Computed values

Compound, Symmetry, Case, Theory, Work function φ [eV]
SrIrPtSn2, P4/nmm, "(101) surface, ending in 2 Sr over PtSn", r2SCAN meta-GGA, 2.18